Simulation summary

| Crystal | Symmetry | Case | Method | Remark | Result |
|---|---|---|---|---|---|
| fischesserite (Ag$_{3}$AuSe$_{2}$) | - | Se$_\text{i}$ defect, in the growth regime where the defect forms most readily | r2SCAN with HSE06 band edges | further charges may be stable | formation energy E$_{f}$ of the defect with charge 0 for a Fermi level at the top of the valence band 1.10 eV |
| rhombohedral BiAlO$_{3}$ | - | O$_\text{i}$ defect, in the growth regime where the defect forms most readily | r2SCAN with HSE06 band edges | further charges may be stable | formation energy E$_{f}$ of the defect with charge 0 for a Fermi level at the top of the valence band 3.31 eV; formation energy E$_{f}$ of the defect with charge -1 for a Fermi level at the top of the valence band 6.57 eV; formation energy E$_{f}$ of the defect with charge -2 for a Fermi level at the top of the valence band 8.90 eV |
| Cs2Ba3Cu2Sb2S10 | C2/m | As on S's site, site 8j at 0.06 0.14 0.74, in the growth that favours it most | r2SCAN+rVV10 with HSE06 band edges | further charges may be stable | formation energy E$_{f}$ of the defect with charge +1 for a Fermi level at the top of the valence band 0.47 eV; formation energy E$_{f}$ of the defect with charge 0 for a Fermi level at the top of the valence band 1.08 eV; formation energy E$_{f}$ of the defect with charge -1 for a Fermi level at the top of the valence band 2.37 eV |
| rock-salt ScN | Fm-3m | Mg on Sc's site, in the growth that favours it most | r2SCAN with HSE06 band edges | - | formation energy E$_{f}$ of the defect with charge 0 for a Fermi level at the top of the valence band 1.19 eV; formation energy E$_{f}$ of the defect with charge -1 for a Fermi level at the top of the valence band 1.19 eV |